Simulation summary

Calculations on monoclinic Al2O3(100) with a cubic Fe3O4(100) overlayer with r2SCAN+rVV10 with HSE06 band edges (remark: this method failed a lab check: a barrier's change between two metals on one substrate) yield an electron injection barrier of 2.35 eV and a hole injection barrier of 4.29 eV.